MnCdS2 [P-4m2] was studied in DFT-HSE06 (remark: not the ground state; doubtful: it includes the strain energy of another functional's geometry), where its formation energy from the elements equals -0.7 eV per atom.

MnTh₂N₃ [Immm, no. 71] was studied in r2SCAN + SOC, where its orbital moment per Mn atom (M ∥ a) equals 0.003 μB and its orbital moment μL of Mn for spins parallel to [0 0.03 1] equals 0.026 μB.

Within r2SCAN+rVV10, hexagonal BeO(101̄0) grown on rutile IrO₂(101) (remark: an idealized interface; this method failed its lab check) is found to have an inverse interface capacitance 1/Ci (ions frozen) of 1.0 m²/F and an EOT adder in the frozen-ion approximation of 0.3 Å.

Within DFT-r2SCAN, ThFe₄Al₈ [I4/mmm, no. 139] is found to have an imaginary part of the interband dielectric function at 0.5 eV of 47, an imaginary part of the interband dielectric function at 0.75 eV of 41, an imaginary part of the interband dielectric function at 1 eV of 44, an imaginary part of the interband dielectric function at 1.25 eV of 42, an imaginary part of the interband dielectric function at 1.5 eV of 32 and an imaginary part of the interband dielectric function at 2 eV of 25.

Ni3RhSi2 [Pmc21] was studied in DFT-r2SCAN, where its formation energy from the elements equals -0.6 eV per atom.

GeO₂ [Ibam, no. 72] (pressurized to 6 GPa) was studied in HSE06+D3, where its minimum optical phonon frequency ω_min at the Γ point (imaginary modes negative) equals 156.4 cm⁻¹.

Within r2SCAN+rVV10, WMo3Te2Se2S4 [P3m1] (remark: without LO-TO splitting) is found to have an ω_max(Γ) of 450 cm⁻¹.

MoCoNi₄ [C2/m, no. 12] was studied in DFT-r2SCAN, where its local magnetic moment on Mo equals 0.07 μB and its local magnetic moment on Co equals 1.95 μB.

Within DFT-r2SCAN, LaNb₂Ni₉ [R3̄m, no. 166] is found to have a lanthanum 5d density of states at the Fermi energy per eV per lanthanum atom of 0.33, a lanthanum 4f density of states at the Fermi energy per eV per lanthanum atom of 0.051, a niobium 4d density of states at the Fermi energy per eV per niobium atom of 0.82 and a nickel 3d density of states at the Fermi energy per eV per nickel atom of 0.62.

Within r2SCAN+rVV10 with HSE06 band edges, Liᵢ in B1 CaSe is found to have a trap level Et − Ev (0/+) of 2.92 eV and a donor ionization energy (0/+) of 0.05 eV.

Within DFT-r2SCAN, Li₃FeN₂ [Ibam, no. 72] is found to have an electric field gradient Vzz at Fe of -4.08 ×10²¹ V/m², a quadrupole asymmetry parameter for iron of 0.03, an electric field gradient Vzz at N of -1.97 ×10²¹ V/m², a quadrupole asymmetry parameter for nitrogen of 0.23, a modulus of the nitrogen nuclear quadrupole coupling e²Qq/h of 0.973 MHz and a maximum nitrogen nuclear quadrupole resonance (NQR) frequency of 0.786 MHz.

Within r2SCAN + SOC, electrons in Ca4GeS5 [I4] is found to have a maximum S²σ/τ at 300 K of 11 ×10¹⁰ W/(m K² s), a maximum S²σ/τ at 600 K of 31 ×10¹⁰ W/(m K² s) and a maximum S²σ/τ at 900 K of 57 ×10¹⁰ W/(m K² s).

Y₅As₄S [I4/m, no. 87] was studied in DFT-r2SCAN, where its modulus of the sulfur nuclear quadrupole coupling e²Qq/h equals 0.182 MHz and its maximum sulfur nuclear quadrupole resonance (NQR) frequency equals 0.091 MHz.

Within r2SCAN+rVV10, Fm-3m CaF2(111) on C2/c BiVO4(110) is found to have a work of interfacial separation of 0.409 J/m^2, a closest atomic contact across the interface of 2.40 Å and an interfacial dipole of 0.224 eV.

Within DFT-r2SCAN, glassy In₁₆Ge₆As₂₄Te₅₄ (remark: a learned potential made the glass) is found to have a static dielectric constant of 21.777.

ordered W₀.₅Mo₀.₅F₃ [R3̄, no. 148] was studied in r2SCAN+U, where its tungsten phonon band centre equals 160 cm⁻¹, its molybdenum phonon band centre equals 233 cm⁻¹ and its fluorine phonon band centre equals 305 cm⁻¹.